Simulation summary

Task: estimate the BEEF-vdW result for FePt6In (P4/mmm) (remark: doubtful).
Answer: magnetocrystalline anisotropy (positive for an easy axis) -0.085 meV/atom and magnetocrystalline anisotropy per volume (positive for an easy axis) -0.851 MJ/m³